First-principles data

Calculations on lutetium yttrium tantalum oxide (LuYTa<sub>2</sub>O<sub>8</sub>) [P2, #3] with MACE-MPA-0+D3(BJ) (machine-learned potential) yield a volume of the unit cell (Z = 1) of 145.4 Å³.

Calculations on Y<sub>2</sub>Ge<sub>3</sub>N<sub>4</sub>O<sub>3</sub> [P-42<sub>1</sub>m, #113] with r2SCAN yield a unit cell volume of 312.0 Å³ and a number of atoms in the cell of 24.

With r2SCAN, we obtain for CdGaAlGeP4 [I-4] a cell volume V of 342.1 Å³, a number of formula units Z of 2 and a volume per atom of 21.38 Å³.

With SevenNet-l3i5 (machine-learned potential), we obtain for MnP-type FeP [Pnma] a unit-cell volume of 90.46 Å³ and a number of atoms in the cell of 8.

With r2SCAN, we obtain for TbVO4 [I41/amd] a volume of the unit cell (24 atoms) of 322.3 Å³.

Calculations on cesium mercury uranium sulfide (Cs<sub>2</sub>HgU<sub>3</sub>S<sub>8</sub>) [Cm, #8] with r2SCAN+rVV10 yield a unit-cell volume (Z = 2) of 921.8 Å³ and a volume per atom of 32.92 Å³.

With TM, we obtain for strontium tin oxide (Sr<sub>2</sub>SnO<sub>4</sub>) [Cmce, #64] a volume of the unit cell (28 atoms) of 420.5 Å³ and a volume per atom of 15.02 Å³.

With PBE, we obtain for the La-U-Ir compound LaUIr<sub>2</sub> [R-3m, #166] a volume of the conventional unit cell (hexagonal axes, Z = 3) of 282.7 Å³ and a volume per atom of 23.56 Å³.

Calculations on ScSbO4 [I-4] with r2SCAN yield a unit cell volume of 318.9 Å³ and a number of formula units Z of 2.

Calculations on zinc blende AlP [F-43m, #216] with MACE-MPA-0 (machine-learned potential) yield a unit cell volume (8 atoms) of 165.4 Å³.

With r2SCAN, we obtain for Nb<sub>4</sub>CN<sub>3</sub> [Pmm2, #25] a conventional cell volume (Z = 1) of 88.00 Å³.

With PBEsol, we obtain for Fe<sub>2</sub>Co<sub>2</sub>BC [Pm, #6] a conventional cell volume of 55.31 Å³ and a number of atoms in the cell of 6.

Calculations on rock salt SrPo with HSE06 yield a conventional cell volume (Z = 4) of 320.8 Å³.

With PBE, we obtain for ω-Ti a cell volume V of 51.34 Å³ and a number of atoms in the cell of 3.

Calculations on Co<sub>2</sub>Ni<sub>2</sub>GeSi [P4mm, #99] with HISS (remark: doubtful) yield a cell volume of 73.83 Å³ and a number of atoms in the cell of 6.

With PBEsol, we obtain for B1 TmSb a unit cell volume of 229.3 Å³ and a number of atoms in the cell of 8.